First-principles data

With r2SCAN+rVV10, we obtain for AlOF (space group Pmmn) a layer-to-layer distance in the crystal of 5.65 Å and a closest interlayer contact distance of 2.85 Å. With r2SCAN+rVV10, we obtain for BiGaTe (space group Cm) a layer-to-layer distance in the crystal of 6.83 Å and a closest interlayer contact distance of 3.66 Å. Calculations on TaNi2Se2S (space group P21/m) with r2SCAN+rVV10 yield a layer-to-layer distance in the crystal of 6.13 Å and a closest interlayer contact distance of 3.44 Å.